Within DFT (r2SCAN), the 193Ir Mössbauer resonance in AuIrLa3 [Cmcm, #63] is found to have a δ(Ir) relative to metallic Ir of 3.91 mm/s. Sc2CaO [P4/nmm, #129] was studied in DFT (r2SCAN), where its net magnetic moment μ equals 0.0 μB per atom. ordered LiTaSe0.5Te1.5 [P3m1, #156] was studied in DFT (PBEsol) (remark: doubtful), where its static dielectric constant equals 18. Interstitial C (C_{i}) diffusion in germanium dioxide (GeO2) [P42/mnm, #136] (rutile, q=+4) was studied in hybrid DFT (HSE06), where its Em along [0 0 1] equals 1.42 eV. C5H6N2O5 [P-1, #2] (P = 6 GPa) was studied in SCAN, where its calculated minimum direct band gap equals 2.786 eV. Within r²SCAN+rVV10, Mn3TeS8 [R-3m, #166] is found to have an average volume of manganese atoms by Bader partitioning of 9.2 Å^3, an average volume of tellurium atoms by Bader partitioning of 17.1 Å^3 and an average volume of sulfur atoms by Bader partitioning of 24.3 Å^3. an AlAs/Hg0.25Zn0.75Se heterostructure, strained to Ge (110) was studied in HSE06 + SOC, where its valence-band edge of AlAs above that of Hg0.25Zn0.75Se equals 0.172 eV, its calculated band gap of AlAs equals 1.967 eV and its calculated band gap of Hg0.25Zn0.75Se equals 1.459 eV. A randomly substituted solid solution of Cu0.733Pd0.267RhO2 [R-3m, #166] was studied in DFT (r2SCAN), where its formation energy per atom equals -0.8 eV per atom.